PBEsol run on AgF, sheet, +1% biaxial strain in its plane finished: work function = 7.2 eV